Simulation summary

## MnTaTe5 in Cmcm
r²SCAN+rVV10 results
formation enthalpy: -0.4 eV/atom

## zinc-blende gallium mononitride in F-43m, no. 216
r²SCANh results
formation enthalpy: -0.7 eV/atom
expt.: GaN (P63mc): formation enthalpy -37.7 kcal/mol (standard heat of formation extracted from N2 equilibrium pressure curve, equilibrium N2 pressure)

## YNiC2 in Amm2, no. 38
r²SCAN+D3 results
formation enthalpy: -0.4 eV/atom

## Ta2CdC in P-3m1, no. 164
GGA-PBEsol results
formation enthalpy: -0.4 eV/atom

## Zr4AsP3 in Pm-3m, no. 221
HSE06 hybrid DFT results
remark: doubtful: it includes the strain energy of another functional's geometry
formation enthalpy: -1.4 eV/atom

## Ba2Pd7Al12 in P-6, no. 174
r2SCAN meta-GGA results
formation enthalpy: -0.7 eV/atom

## NaCaCdP in F-43m
PBEsol+D3(BJ) results
formation enthalpy: -0.4 eV/atom

## ZrAuIn in P63mc, no. 186
RPA@r²SCAN results
formation enthalpy: -0.5 eV/atom